Computed values

Task: estimate the r2SCAN result for SrRuRh₂Ga₄ (R3̄m).
Answer: real part of the dielectric function at 633 nm 3.9 and imaginary permittivity ε″ at 633 nm 18

Task: estimate the r²SCAN+rVV10 result for YAuBi₂ (P4/nmm).
Answer: real part of the dielectric function at 633 nm -7.7 and imaginary permittivity ε″ at 633 nm 30

Q: What does r2SCAN give for MoRh₆Pt (P4/mmm)?
A: The real part of the dielectric function at 633 nm is -24 and the imaginary permittivity ε″ at 633 nm is 42.

Task: estimate the r2SCAN result for BaPt₂GeSi (P4/nmm).
Answer: real part of the dielectric function at 633 nm -8.2 and imaginary permittivity ε″ at 633 nm 15

Q: What does r2SCAN give for ordered Sr₀.₅Ca₀.₅AgZn (P3̄m1)?
A: The real part of the dielectric function at 633 nm is -12 and the imaginary permittivity ε″ at 633 nm is 9.1.

Q: What does r2SCAN give for BaPd₄F₁₂ (Im3̄m)?
A: The real part of the dielectric function at 633 nm is 0.31 and the imaginary permittivity ε″ at 633 nm is 7.5.

Q: What does r²SCAN+rVV10 give for Sr₄As₃ (I4̄3d)?
A: The real part of the dielectric function at 633 nm is 5.4 and the imaginary permittivity ε″ at 633 nm is 0.20.

Q: What does r2SCAN give for Mg₅Pt₆Cu (Immm)?
A: The real part of the dielectric function at 633 nm is -8.0 and the imaginary permittivity ε″ at 633 nm is 19.